Computed values

crystal & space group & theory & result \\
\hline
YScO$_{4}$ & P2$_{1}$/m & r2SCAN & unit cell volume 141.0 Å³; number of formula units Z 2 \\
iridarsenite (iridium diarsenide) & - & PBEsol & unit cell volume (12 atoms) 209.6 Å³ \\
NaIO$_{2}$F$_{2}$ & Cmcm & r2SCAN & unit cell volume (24 atoms) 373.0 Å³ \\
sodium lithium barium nitride (NaLiBa$_{6}$N$_{2}$) & P$\bar{6}$m2 & PBEsol & unit cell volume 404.0 Å³; number of atoms in the cell 10; volume per atom 40.40 Å³ \\
Ga$_{3}$Al$_{3}$InP$_{4}$Sb$_{3}$ & Cm & PBEsol & unit cell volume 678.4 Å³; number of atoms in the cell 28 \\
strontium tetrafluoroborate & I4/m & r2SCAN & unit cell volume 349.4 Å³; number of formula units Z 2 \\
barium bismuth indium sulfide (Ba$_{2}$BiInS$_{5}$) & Cmc2$_{1}$ & r2SCAN+rVV10 & unit cell volume 978.1 Å³; number of formula units Z 4; volume per atom 27.17 Å³ \\
tin silicide (SnSi$_{3}$) & Pmmn & PBEsol & unit cell volume 185.7 Å³; number of formula units Z 2; volume per atom 23.22 Å³ \\
MnFeRh$_{4}$Ga$_{2}$ intermetallic & P4/mmm & r2SCAN & unit cell volume (Z = 1) 108.2 Å³ \\
BaNi$_{2}$Al$_{5}$ intermetallic & Immm & r2SCAN & unit cell volume 293.0 Å³; number of formula units Z 2 \\
Rb3Np2PuTe6 & P-31m & r2SCAN+rVV10 & unit cell volume (Z = 1) 470.5 Å³ \\
LaZrRh2 & P4/mmm & r2SCAN & unit cell volume (Z = 1) 80.56 Å³ \\
Nd$_{2}$MgNi$_{2}$ intermetallic & P4/mbm & r2SCAN & unit cell volume 216.9 Å³; number of formula units Z 2 \\
Hf$_{2}$V$_{3}$Co intermetallic & R$\bar{3}$m & PBEsol & unit cell volume (hexagonal axes, Z = 3) 271.3 Å³ \\
Ni$_{6}$CuAgGa$_{4}$ intermetallic & I4/mmm & HSE06 & unit cell volume (Z = 2) 293.3 Å³ \\
LaK$_{2}$SbTe$_{3}$S & Pm & rVV10 & unit cell volume (8 atoms) 285.1 Å³ \\
Ti$_{2}$Co intermetallic & I4/mmm & SevenNet-l3i5 (machine-learned potential) & unit cell volume (Z = 2) 87.00 Å³; volume per atom 14.50 Å³ \\
lead gallium phosphide (PbGa$_{5}$P$_{4}$) & R3m & GFN1-xTB (tight binding) & unit cell volume (hexagonal axes) 752.2 Å³; number of atoms in the cell 30; volume per atom 25.07 Å³ \\
Ni6InSb & Fm-3m & r2SCAN & unit cell volume 401.0 Å³; number of atoms in the cell 32 \\
Ti4Nb5 & P-3m1 & HSE06 & unit cell volume 156.6 Å³; number of formula units Z 1 \\
AuCd intermetallic & P6/mmm & r2SCAN & unit cell volume 132.7 Å³; number of formula units Z 3; volume per atom 22.12 Å³ \\
Sr10MnRu4O20 & I4/m & r2SCAN & unit cell volume (70 atoms) 960.4 Å³ \\
strontium aluminum hafnium oxide (SrAl$_{2}$HfO$_{6}$) & I$\bar{4}$2m & MACE-MPA-0+D3(BJ) (machine-learned potential) & unit cell volume (20 atoms) 203.7 Å³ \\
La$_{3}$CsCCl$_{6}$ & C2/m & r2SCAN+rVV10 & unit cell volume 1298 Å³; number of atoms in the cell 44; volume per atom 29.50 Å³ \\